First-principles data

- bilayer with LaOBr on top of BiTeCl: HSE06 with r2SCAN's spin-orbit shift computed upper sheet's gap 5.54 eV